Calculated properties

Formula & Space group & System & Method & Calculated band gap [eV] & measured \\
\hline
SnO & Pmn2$_1$ & shear strain of +4.5% between the [100] and [001] directions & B3PW91 & 2.52 & unstrained SnO (P4/nmm): band gap = 0.7 eV (indirect, optical absorption) \\
VWS2Te2 & P3m1, No. 156 & - & HSE12 & 0.00 & - \\